Calculated properties

With LDA, we obtain for tetragonal LiAgMoO4 (I-4) a lowest optical phonon at the zone centre (negative if imaginary) of 71.37 cm⁻¹. Calculations on orthorhombic SO2 (Aea2) (under an applied pressure of 1 GPa) with r2SCAN+D3(BJ) yield a lowest optical phonon at the zone centre (negative if imaginary) of 76.90 cm⁻¹. With PBEsol, we obtain for orthorhombic RuGa2 (Fddd) (under an applied pressure of 3 GPa) a lowest optical phonon at the zone centre (negative if imaginary) of 83.45 cm⁻¹. Calculations on orthorhombic PbLaAuSeTe2 (Cmcm) with r2SCAN yield a lowest optical phonon at the zone centre (negative if imaginary) of -35.11 cm⁻¹. With PBEsol, we obtain for tetragonal Y4Al2O (I4/mmm) a lowest optical phonon at the zone centre (negative if imaginary) of 88.68 cm⁻¹. With r2SCAN, we obtain for MgHg2S3 (Cc) a lowest optical phonon at the zone centre (negative if imaginary) of 22.23 cm⁻¹. Calculations on tetragonal In3Ga2Al2Sb7 (I-4m2) with PET-OMAD-S (machine-learned potential) yield a lowest optical phonon at the zone centre (negative if imaginary) of 30.73 cm⁻¹. With PBEsol, we obtain for trigonal Cd5HgZn2Se8 (P3m1) a lowest optical phonon at the zone centre (negative if imaginary) of 15.95 cm⁻¹, a mean lattice thermal conductivity at 300 K of 1.883 W/(m K), a lattice thermal conductivity across the c axis at 300 K of 2.146 W/(m K), a lattice thermal conductivity along the c axis at 300 K of 1.357 W/(m K) and a mean lattice thermal conductivity at 300 K with a single isotope of each element of 1.911 W/(m K). Calculations on rhombohedral Au3NbSeTe3 (R3m) with r2SCAN yield a lowest optical phonon at the zone centre (negative if imaginary) of 34.68 cm⁻¹, a mean electronic relative permittivity of 9.246 and a long-wavelength refractive index (mean over directions) of 3.041. With PET-MAD-S 1.6 (machine-learned potential), we obtain for orthorhombic K2Li4BiSb (Pmm2) a lowest optical phonon at the zone centre (negative if imaginary) of 68.27 cm⁻¹. With HISS, we obtain for rhombohedral CsBrCl2 (R-3m) a lowest optical phonon at the zone centre (negative if imaginary) of 49.98 cm⁻¹. With PET-MAD-S 1.6 (machine-learned potential), we obtain for hexagonal Rb2Ag2SeTe (P-6m2) (biaxially strained by -3% in the (10-10) plane, cell otherwise fixed) a lowest optical phonon at the zone centre (negative if imaginary) of 43.69 cm⁻¹. With r2SCAN, we obtain for triclinic CsTlCu2Br3Cl (P1) a lowest optical phonon at the zone centre (negative if imaginary) of 19.62 cm⁻¹, a mean electronic relative permittivity of 3.420 and a long-wavelength refractive index (mean over directions) of 1.849. Calculations on Mg2Pd (I4/mmm) with HSE06 yield a lowest optical phonon at the zone centre (negative if imaginary) of 164.9 cm⁻¹. With PBEsol, we obtain for cubic Y6AlSnC2 (Fm-3m) a lowest optical phonon at the zone centre (negative if imaginary) of 56.21 cm⁻¹. Calculations on Mg3W2N6 (I4/mmm) with SevenNet-l3i5 (machine-learned potential) yield a lowest optical phonon at the zone centre (negative if imaginary) of -171.2 cm⁻¹.